Computed values

With HSE06, we obtain for Cs2CuF6Rh [Fm-3m] a volume of the unit cell of 654.0 Å³ and a number of atoms in the cell of 40.
With LDA, we obtain for ordered In0.5Ga0.5Se [P3m1] a volume of the unit cell of 408.7 Å³ and a number of atoms in the cell of 16.
With r²SCAN, we obtain for CrN33O15Zr31 [P1] a volume of the unit cell (Z = 1) of 1037 Å³.
Calculations on ordered Mg0.25Zn0.75O [Amm2] with SevenNet-0 (machine-learned potential) yield a volume of the unit cell (16 atoms) of 206.9 Å³.